Calculated properties

Formula & Space group & Method & Result \\
\hline
AgRuTeO6 & P-31c & r2SCAN meta-GGA & K/G 2.69; longitudinal elastic wave velocity (vl) 4.55 km/s; vt 2.27 km/s; Debye sound velocity vD 2.54 km/s; Debye temperature 322 K; minimum phonon thermal conductivity 0.91 W m-1 K-1 \\
NiNF & P3̄m1, no. 164 & r2SCAN+rVV10 and HSE06 & total (electronic + ionic) dielectric constant 6.8 \\